Simulation summary

Compound  Space group  Method  Result
BiTi₂  No. 139  r2SCAN meta-GGA  absolute value of the spin moment μS at the Ti site (SOC included) 0.42 μ_B; total spin magnetization with SOC 0.94 μB per formula unit
Cl₈Mn₂PbTl  No. 147  r2SCAN+U+rVV10  absolute value of the spin moment μS at the Mn site (SOC included) 4.18 μ_B; total spin magnetization with SOC 9.00 μB per formula unit
Cr₂Na₃SbTe₆  No. 12  r2SCAN+rVV10  absolute value of the spin moment μS at the Cr site (SOC included) 3.23 μ_B; total spin magnetization with SOC 6.02 μB per formula unit
Ac₂O₈PuTl  No. 10  r2SCAN meta-GGA  absolute value of the spin moment μS at the Pu site (SOC included) 1.05 μ_B